Simulation summary

When the (111) face of Cr₂SiO₄ (chromium(II) orthosilicate) (Fddd, orthorhombic) (top layer Cr, then O, from the bulk band edges) is calculated with r2SCAN+U, the E_vac − E_VBM is 4.9 eV.
We ran r2SCAN meta-GGA on Sc₂Ni₂Au (P4/mbm, tetragonal) and found that its unscreened intraband plasma energy is 4.11 eV, its smallest principal value of unscreened ħω_p is 4.01 eV, its lowest plasmon energy is 12.26 eV, its Q_LSP (−ε′/ε″) at 633 nm is 0.13, its solar energy absorption of an opaque layer is 39 % and its fraction of daylight transmitted by a 10-nm-thick film is 26 %.
When the (100) face of Y₂MgGe₂ (P4/mbm, tetragonal) (top layer half a plane of Mg, then Ge) is calculated with r2SCAN meta-GGA, the surface energy per unit area is 1.3 J/m^2.
We ran r2SCAN meta-GGA on C40 tantalum disilicide and found that its mean ε2 over 800–2500 nm (interband only, no Drude term) is 15.
We ran r2SCAN+rVV10 on TlTbP2Se6 (P21) and found that its root-mean-square displacement of Tl along one axis at 0 K is 0.046 Å, its root-mean-square displacement of Tb along one axis at 0 K is 0.037 Å, its root-mean-square displacement of P along one axis at 0 K is 0.047 Å and its root-mean-square displacement of Se along one axis at 0 K is 0.046 Å.
We ran r2SCAN meta-GGA on BaLu₃ (P4/mmm, tetragonal) and found that its basal-plane ρλ is 12.82 10⁻¹⁶ Ω m² and its product of resistivity and electron mean free path along the c direction is 35.46 10⁻¹⁶ Ω m².
When CsBe₂(HPO₄)(PO₄) (P1̄, triclinic) is calculated with r2SCAN meta-GGA, the band gap pressure coefficient is 114 meV/GPa, the computed hydrostatic deformation potential of the gap (dE_g/dlnV) is -6.18 eV, the computed volume deformation potential of the minimum direct band gap is -6.35 eV and the bulk modulus is 54.0 GPa.
We ran HSE06 hybrid DFT on the V_{O}-N_{O} complex in C-type scandia (remark: N_O–v_O(+6) may not be converged) and found that its complex binding energy (positive if bound) for N_{O}⁴⁺ + V_{O}²⁺ ⇌ (N_{O}-V_{O})⁶⁺ is -1.53 eV.
We ran r2SCAN meta-GGA on KAgY₂F₈ (Pmmm, orthorhombic) and found that its electronic band gap at the r2SCAN level without SOC is 3.92 eV.
We ran r2SCAN meta-GGA on YMgNi (C2/m, monoclinic) and found that its mean atoms-in-molecules (AIM) basin volume for Y is 18.0 Å³, its mean atoms-in-molecules (AIM) basin volume for Mg is 12.1 Å³ and its mean atoms-in-molecules (AIM) basin volume for Ni is 31.0 Å³.
We ran HSE06 hybrid DFT on TiPdPb (F4̄3m, cubic) and found that its computed direct gap E_g^dir is 1.49 eV.
We ran r2SCAN meta-GGA on Y₃Ga₃Al (C2/m, monoclinic) and found that its G-modulus is 53.9 GPa, its modulus of elasticity is 131 GPa, its transverse contraction ratio is 0.21, its crystallographic density D_x is 5.34 g/cm3, its bulk modulus is 76.4 GPa and its universal elastic anisotropy index is 0.21.
When Zr₂MnPd₉ (P4/mmm, tetragonal) is calculated with r2SCAN meta-GGA, the d ln μ/d ln V of the magnetic moment μ is 0.19 and the bulk modulus is 174 GPa.
We ran rev-vdW-DF2 on the (112̄0) face of TaSnSe₂ (P6₃/mmc, hexagonal) (6.8 Å film) and found that its average DOS within approximately ±0.2 eV of the Fermi level is 0.296 states/eV per atom.
When n-type carriers in K₂Pt (Fm3̄m, cubic) is calculated with HSE06 + spin-orbit coupling, the absolute Seebeck coefficient S(T = 300 K) at doping level N = 1e+18 cm⁻³ is -519 μV/K, the absolute Seebeck coefficient S(T = 300 K) at doping level N = 1e+19 cm⁻³ is -323 μV/K, the absolute Seebeck coefficient S(T = 300 K) at doping level N = 1e+20 cm⁻³ is -143 μV/K and the absolute Seebeck coefficient S(T = 300 K) at doping level N = 1e+21 cm⁻³ is -41 μV/K.
We ran HSE06 hybrid DFT on LaNiHf2N4 (Cmcm) and found that its computed direct gap E_g^dir is 0.43 eV.
When BaBi2O6 (P-31m) is calculated with r2SCAN meta-GGA, the formation energy is -1.5 eV atom⁻¹.
We ran r2SCAN+rVV10 on IrAsTe₄ (P2/m, monoclinic) and found that its average volume per atom is 26 A^3/atom.
We ran HSE06 hybrid DFT on Hf on La's site next to a vacancy of O in hexagonal La2O3 (P-3m1) and found that its complex binding energy (positive if bound) for Fermi energy at mid-gap is 0.61 eV.
We ran r2SCAN meta-GGA on Hf3NbRh2 (P4/mmm) and found that its closest Hf–Rh contact distance is 2.79 Å and its closest Hf–Nb contact distance is 2.93 Å.
When the Se_{Si}-Ga_{Si} complex in Si (silicon) is calculated with r2SCAN meta-GGA, the minimum computed energy of the pair at 3.85 Å relative to the pair at its shortest separation (total charge +1) is 0.74 eV, the minimum computed energy of the pair at 4.52 Å relative to the pair at its shortest separation (total charge +1) is 0.85 eV and the minimum computed energy of the pair at 5.45 Å relative to the pair at its shortest separation (total charge +1) is 0.92 eV.
When TiGeSi (C2/c, monoclinic) (at 300 K) is calculated with r2SCAN meta-GGA (remark: metallic, and in good metals electrons carry most of the heat; the lattice part leaves out scattering by electrons, so may be too high), the κ_el at 300 K from the Wiedemann–Franz relation is 55 W/mK, the a-axis phonon thermal conductivity κ_ph is 9.8 W/mK, the lattice thermal conductivity along the b axis is 8.7 W/mK and the LTC along the c-axis is 14 W/mK.
We ran r2SCAN meta-GGA on Co₃Pt₂Ni₄ (C2/m, monoclinic) and found that its magnetization M is 1.0 μB per atom.
We ran r2SCAN meta-GGA on η2-CuAl (C2/m, monoclinic) and found that its phonon cut-off frequency ν_max is 401 1/cm, its arithmetic mean of the phonon frequencies is 213 1/cm, its Debye temperature θ_D from the average phonon frequency is 409 K, its largest gap in the vibrational density of states (VDOS) is 32 1/cm, its zero-point vibrational energy (ZPVE) is 39.6 meV per atom and its isochoric specific heat capacity (298 K) is 0.500 J g⁻¹ K⁻¹.
When K₂PuO₄(O₂) (C2/m, monoclinic) is calculated with r2SCAN shifted to the HSE06 gap, the static refractive index n(0) is 1.75, the high-frequency relative permittivity is 3.07, the real part of the complex refractive index at 589 nm is 1.81, the birefringence in the long-wavelength limit is 0.251, the 589 nm birefringence is 0.247 and the optical absorption edge at 1 μm⁻¹ (direct transitions only) is 2.91 eV.
When FeB-type HfSi (Pnma) is calculated with r2SCAN meta-GGA, the Hf 5d PDOS at E_F (states/eV/Hf atom) is 0.29 and the Si 3p PDOS at E_F (states/eV/Si atom) is 0.055.
When CaPd₂AsP₃ (Imm2, orthorhombic) (+1.2% biaxial strain in the (001) plane) is calculated with DFT (PBEsol), the frequency of the lowest Γ-point optical mode (negative values denote imaginary frequencies) is 34.75 1/cm.
We ran HSE06 hybrid DFT on Li₂B₁₀H₁₀ (lithium decahydro-closo-decaborate) (P6₄22, hexagonal) and found that its computed direct gap E_g^dir is 6.04 eV and its computed energy gap including spin-orbit interaction is 6.01 eV.
When La₃O₄At (P4/mmm, tetragonal) is calculated with HSE06 hybrid DFT, the computed direct gap E_g^dir is 3.93 eV, the computed energy gap including spin-orbit interaction is 3.08 eV and the computed smallest direct gap including spin–orbit coupling (SOC) is 3.12 eV.
We ran r2SCAN meta-GGA on La₂CrO₂Se₂ (P1̄, triclinic) (at 300 K) and found that its cutoff frequency for 50% of the phonon heat transport is 56 1/cm and its cutoff frequency for 90% of the phonon heat transport is 181 1/cm.
We ran r2SCAN meta-GGA on Y₂Pd₂Pt₄P (I4/mmm, tetragonal) and found that its phosphorus 3p occupation number per atom is 3.5 and its barycentre of the filled part of the P 3p band referenced to the Fermi energy is -6.29 eV.
When an orthorhombic Sr₃As₄(110)/tetragonal actinium oxychloride (001) junction is calculated with r2SCAN+rVV10, the work of separation W_sep is 0.46 J/m^2, the smallest cross-interface atomic separation is 2.89 Å and the interfacial dipole shift is -0.34 eV.